{"formula": "monoclinic O12 Rh1 Ru2 Sr6", "sg": "C2/m", "xc": "r²SCAN", "bulk over shear modulus": 1.88, "longitudinal sound speed [km/s]": 6.39, "transverse sound speed [km/s]": 3.57, "mean sound speed [km/s]": 3.97, "Debye temperature [K]": 494, "minimum lattice thermal conductivity [W/(m K)]": 1.3}
{"formula": "monoclinic Br4 I2 In1 Tl1 Zn1", "sg": "C2", "xc": "HSE06", "formation energy [eV/atom]": -0.90}
{"formula": "glassy antimony-selenium (59 at.% Sb and 41 at.% Se)", "xc": "r2SCAN+rVV10", "remark": "a learned potential made the glass; its conductivities tend to be high", "Cahill-Pohl minimum thermal conductivity at 300 K [W/(m K)]": 0.27, "Cahill-Pohl minimum thermal conductivity at high temperature [W/(m K)]": 0.27, "longitudinal speed of sound [km/s]": 2.33, "transverse speed of sound [km/s]": 1.25}
{"formula": "monoclinic AlC₄N₂H₄Br₃", "sg": "C2/c", "xc": "r2SCAN+rVV10", "distance to the next valence band [eV]": 0.00}
{"formula": "Ge/Si₀.₅₉₃₇₅Ge₀.₃₄₃₇₅Sn₀.₀₆₂₅ heterojunction grown on Si(110)", "xc": "HSE06+SOC", "electron barrier from the first layer into the second [eV]": -0.199, "hole barrier from the first layer into the second [eV]": 0.503, "calculated first layer's gap [eV]": 0.173, "calculated second layer's gap [eV]": 0.477}
{"formula": "glassy La₁₈.₅Hf₁₄.₈Pb₁.₉Te₁.₉O₆₃", "xc": "r²SCAN", "remark": "a learned potential made the glass", "static dielectric constant": 21.8}
{"formula": "rhombohedral Cu9 Ga2 Sc1", "sg": "R3̄m", "xc": "r²SCAN", "nearest neighbours (Cu–Cu) [Å]": 2.37, "nearest neighbours (Cu–Ga) [Å]": 2.75, "nearest neighbours (Sc–Cu) [Å]": 2.81}
{"formula": "rhombohedral Br6 Ca1 K4", "sg": "R3̄c", "xc": "r2SCAN+rVV10", "quadrupole coupling size (Br) [MHz]": 24.9, "highest NQR line (Br) [MHz]": 13.5}
{"formula": "tetragonal In5 Mg4 Sc1", "sg": "P4/mmm", "xc": "r²SCAN", "remark": "metallic, and in good metals electrons carry most of the heat", "bulk over shear modulus": 2.62, "longitudinal sound speed [km/s]": 3.85, "transverse sound speed [km/s]": 1.94, "mean sound speed [km/s]": 2.17, "Debye temperature [K]": 229, "minimum lattice thermal conductivity [W/(m K)]": 0.54}
{"formula": "Mg2PdCuGa4", "sg": "Amm2", "xc": "r²SCAN", "plasma frequency [eV]": 5.74, "rms Fermi velocity [×10⁵ m/s]": 9.53, "resistivity times mean free path [×10⁻¹⁶ Ω m²]": 15.0, "lowest plasma frequency [eV]": 4.68, "highest plasma frequency [eV]": 7.00, "resistivity times mean free path along best axis [×10⁻¹⁶ Ω m²]": 10.6}
{"formula": "(001)-oriented tetragonal Pb1 Si3 surface", "sg": "P4̄m2", "xc": "r²SCAN", "surface energy [J/m2]": 0.67}
{"formula": "tetragonal Li10 O9 Zn4", "sg": "P4₂/nmc", "case": "biaxially strained by +1.5% in the (001) plane, cell otherwise fixed", "xc": "HSE06", "calculated smallest direct gap [eV]": 4.037, "hole mass (harmonic mean over directions) [m_e]": 1.885, "energy relative to the unstrained cell [meV/atom]": 3.206, "mean in-plane stress, positive in tension [GPa]": 3.527}
{"formula": "Pt2IrZn", "sg": "Cmmm", "xc": "r²SCAN", "density [g/cm³]": 18.55, "mean distance to the nearest neighbour [Å]": 2.728, "lattice constant a [Å]": 5.538, "lattice constant b [Å]": 7.630, "lattice constant c [Å]": 2.745, "mean distance from the Ir site to its 12 nearest neighbours [Å]": 2.737}
{"formula": "tetragonal Si1 Y3 Zn2", "sg": "P4/mmm", "xc": "GAM", "volume [Å³/atom]": 22.2}
{"formula": "Mg4RhGa", "sg": "I4/mcm", "xc": "r²SCAN", "states at the Fermi level [per eV per atom]": 0.33}
{"formula": "orthorhombic Ge1 Sb1 Y2", "sg": "Cmcm", "xc": "r2SCAN+rVV10", "interband ε2 (0.5 eV)": 24, "interband ε2 (0.75 eV)": 21, "interband ε2 (1 eV)": 19, "interband ε2 (1.25 eV)": 17, "interband ε2 (1.5 eV)": 13, "interband ε2 (2 eV)": 13}
{"formula": "cubic Ir2 Mg1 Ti1", "sg": "Fm3̄m", "case": "at a temperature of 600 K", "xc": "r²SCAN", "frequency below which heat is carried in 100 nm grains (50%) [cm-1]": 88, "frequency below which heat is carried in 100 nm grains (90%) [cm-1]": 143}
{"formula": "glassy Na₁₅.₆Al₁₄.₂Si₉.₂Mg₆.₉O₅₄.₂", "xc": "r2SCAN+rVV10", "remark": "a learned potential made the glass; this method failed its lab check; its conductivities tend to be low", "Allen-Feldman thermal conductivity (100 K) [W/(m K)]": 0.485, "Allen-Feldman thermal conductivity (150 K) [W/(m K)]": 0.672, "Allen-Feldman thermal conductivity (200 K) [W/(m K)]": 0.794, "Allen-Feldman thermal conductivity (250 K) [W/(m K)]": 0.877, "Allen-Feldman thermal conductivity (400 K) [W/(m K)]": 1.01, "Allen-Feldman thermal conductivity (500 K) [W/(m K)]": 1.05}
{"formula": "monoclinic Cl8 Na2 Ru1 Tl1", "sg": "P2/m", "xc": "r2SCAN+rVV10", "electron density of states mass [m_e]": 14, "effective density of conduction states at 300 K [per cm³]": 1.3e+21, "distance to the next conduction band of its spin [eV]": 0.23, "hole mass [m_e]": 15, "hole density of states mass [m_e]": 8.6, "effective density of valence states at 300 K [per cm³]": 6.3e+20}
{"formula": "rhombohedral Nb3 O24 P6 Sb1", "sg": "R3", "xc": "r²SCAN", "elastic constant (C11) [GPa]": 97.1, "elastic constant (C12) [GPa]": 39.0, "elastic constant (C13) [GPa]": 37.6, "elastic constant (C33) [GPa]": 66.2, "elastic constant (C44) [GPa]": 43.2, "elastic constant (C14) [GPa]": -15.4}
{"formula": "monoclinic As₂Te₃ (100) covered by orthorhombic SrSn (001)", "xc": "r2SCAN+rVV10", "shortest distance across [Å]": 2.66, "interface dipole [eV]": -0.94}
{"formula": "RbAgPuBr6", "sg": "P-31c", "xc": "r2SCAN+rVV10", "calculated least direct gap [eV]": 0.46, "calculated band gap with spin-orbit coupling [eV]": 0.63}
{"formula": "La4Y3ScSe8", "sg": "R-3m", "xc": "r2SCAN+rVV10", "absorption of a small sphere in water (400 to 700 nm) [μm²/μm³]": 42, "absorption of a small sphere in water (700 to 1350 nm) [μm²/μm³]": 12}
{"formula": "Ag2IBr", "sg": "I-42d", "xc": "r2SCAN+rVV10", "mean Bader basin volume (Ag) [Å³]": 25.2, "mean Bader basin volume (I) [Å³]": 43.2, "mean Bader basin volume (Br) [Å³]": 34.6}
{"formula": "glassy germanium-tellurium-selenium (33 at.% Ge, 8 at.% Te and 59 at.% Se)", "xc": "r2SCAN+rVV10", "remark": "a learned potential made the glass; its conductivities tend to be high", "Cahill-Pohl minimum thermal conductivity at 300 K [W/(m K)]": 0.25, "Cahill-Pohl minimum thermal conductivity at high temperature [W/(m K)]": 0.26, "longitudinal speed of sound [km/s]": 2.17, "transverse speed of sound [km/s]": 1.20}
{"formula": "monoclinic Au1 Cu15 O16 Sr8", "sg": "C2/m", "case": "without spin polarization", "xc": "HSE06", "volume [Å³/atom]": 15.0}
{"formula": "tetragonal F1 I1 Rb1", "sg": "I4/mmm", "xc": "PBEsol", "lowest optical phonon at the zone centre (negative if imaginary) [cm⁻¹]": 38.71}
{"formula": "rhombohedral Li1 O1 Tl1", "sg": "R3̄m", "xc": "r2SCAN+D3(BJ)", "calculated smallest direct gap [eV]": 2.131}
{"formula": "glassy arsenic-tellurium-selenium (49 at.% As, 30 at.% Te and 21 at.% Se)", "xc": "r2SCAN with HSE06's shift", "remark": "a learned potential made the glass", "refractive index at 1550 nm": 3.607}
{"formula": "Sr5Se4S", "sg": "I4/mmm", "case": "holes", "xc": "HSE06+SOC", "highest power factor over relaxation time (300 K) [×10¹⁰ W/(m K² s)]": 5.2, "highest power factor over relaxation time (600 K) [×10¹⁰ W/(m K² s)]": 13, "highest power factor over relaxation time (900 K) [×10¹⁰ W/(m K² s)]": 25}
{"formula": "hexagonal Ga5 Ta6", "sg": "P6₃/mmc", "case": "neutral Ga vacancy (VGa) (next to 8 Ta), calculated in a cell of 44 atoms", "xc": "HSE06", "density of states within about 0.4 eV of the Fermi level [states/eV per atom]": 0.334}
{"formula": "(101̄4)-oriented rhombohedral C2 Nb1 Zr1 surface", "sg": "R3̄m", "xc": "r²SCAN", "work function [eV]": 3.53}